Computed values

We ran PBE on NaLi4 in I4/m and found that its unit-cell volume is 235.2 Å³ and its number of atoms in the cell is 10.
We ran r2SCAN+rVV10 on InO₄Sb in #65 and found that its cell volume V is 146.9 Å³ and its number of atoms in the cell is 12.
When AuTiTl₂ in #123 is calculated with MACE-MPA-0 (machine-learned potential), the volume of the unit cell is 84.65 Å³ and the number of formula units Z is 1.
We ran PET-MAD-S 1.6 (machine-learned potential) on AlBIn₂N₄ in #121 and found that its unit cell volume (16 atoms) is 180.6 Å³.
We ran PET-OMat-S+D3(BJ) (machine-learned potential) on SSeW in #187 and found that its conventional cell volume is 112.5 Å³, its number of formula units Z is 2 and its volume per atom is 18.75 Å³.
When Heusler GaMn₂V in #225 is calculated with vdW-DF2, the cell volume (Z = 4) is 208.3 Å³.
When Ag₂BeSe₄Si in #82 is calculated with r2SCAN, the conventional cell volume is 357.4 Å³, the number of formula units Z is 2 and the volume per atom is 22.34 Å³.
We ran PET-OMAD-S (machine-learned potential) on O₆PbSrTi₂ in #123 and found that its unit-cell volume (10 atoms) is 119.1 Å³.
We ran PET-OMAD-S (machine-learned potential) on Ta₆Ti in #148 and found that its volume of the conventional unit cell (hexagonal axes, 21 atoms) is 367.0 Å³.
We ran r2SCAN on BaMnO₃ in #185 and found that its conventional cell volume (Z = 6) is 408.6 Å³ and its volume per atom is 13.62 Å³.
We ran r2SCAN+U+rVV10 on Br₃ClMnTl₂ in #71 and found that its cell volume V (Z = 2) is 427.0 Å³.
When CNZr₂ in #166 is calculated with PBE (remark: doubtful), the volume of the conventional unit cell (hexagonal axes, 12 atoms) is 150.5 Å³.
We ran PBEsol on Cu₂GaTi in #194 and found that its unit cell volume is 108.7 Å³ and its number of atoms in the cell is 8.
When Hf₄PtZn in #65 is calculated with MACE-MPA-0 (machine-learned potential), the conventional cell volume (12 atoms) is 235.1 Å³.
When OTe₃Zn₄ in #215 is calculated with PBEsol, the conventional cell volume is 184.4 Å³, the number of atoms in the cell is 8 and the volume per atom is 23.05 Å³.
We ran PET-OMat-S (machine-learned potential) on Sr3Al2In4 in C2/m and found that its conventional cell volume is 533.9 Å³, its number of formula units Z is 2 and its volume per atom is 29.66 Å³.